rhombohedral Ge2STe (R-3m, no. 166) by PET-OMAD-S (machine-learned potential) -> volume of the conventional unit cell (hexagonal axes, 24 atoms) 532.8 Å³, volume per atom 22.20 Å³
hexagonal Mg5Zn (P-62m, no. 189) by LDA -> volume of the conventional unit cell 118.6 Å³, number of atoms in the cell 6